First-principles data

- orthorhombic Ba3Ga3Pd (Cmcm): r2SCAN meta-GGA mean interband ε″ (800–2500 nm) 25
- tetragonal Ge2RhRuSr (I-4m2): r2SCAN meta-GGA mean interband ε″ (800–2500 nm) 15
- tetragonal AlRhZn2 (I-4m2): r2SCAN meta-GGA mean interband ε″ (800–2500 nm) 18
- Hf3Zn2Ga2 (Immm): r2SCAN meta-GGA mean interband ε″ (800–2500 nm) 24
- LaMgNiAl (Cmc21): r2SCAN meta-GGA mean interband ε″ (800–2500 nm) 34
- orthorhombic AlAs3V12 (Pmmm): r2SCAN meta-GGA mean interband ε″ (800–2500 nm) 48
- Sc3IrSi3 (C2/m): r2SCAN meta-GGA mean interband ε″ (800–2500 nm) 30
- orthorhombic Ag5CuZn2 (Amm2): r2SCAN meta-GGA mean interband ε″ (800–2500 nm) 23
- monoclinic AuPd6Sn2 (C2/m): r2SCAN meta-GGA mean interband ε″ (800–2500 nm) 30
- CsInGe (P4/nmm): r2SCAN meta-GGA mean interband ε″ (800–2500 nm) 4.6
- rhombohedral As4P3SY8 (R-3m): r2SCAN meta-GGA mean interband ε″ (800–2500 nm) 1.0
- rhombohedral Hf3Nb3Sn2 (R32): r2SCAN meta-GGA mean interband ε″ (800–2500 nm) 38
- tetragonal CFeMgRh2 (P4/mmm): r2SCAN meta-GGA mean interband ε″ (800–2500 nm) 34
- Sc3Zn4Ga4 (Immm): r2SCAN meta-GGA mean interband ε″ (800–2500 nm) 29
- tetragonal MgSnZr2 (P4/mmm): r2SCAN meta-GGA mean interband ε″ (800–2500 nm) 22
- tetragonal BCuMgRh2 (P4/mmm): r2SCAN meta-GGA mean interband ε″ (800–2500 nm) 43